DFT results

Within BLYP, cubic Laves phase ytterbium dialuminide is found to have a formation energy of -0.4 eV per atom.

Within r2SCAN+rVV10, VS$_3$ (P2$_1$/m, no. 11) is found to have an elastic constant (C44) of 21.7 GPa, an elastic constant (C55) of 7.2 GPa, an elastic constant (C66) of 32.2 GPa, an elastic constant (C15) of -0.5 GPa, an elastic constant (C25) of 0.7 GPa and an elastic constant (C35) of 1.0 GPa.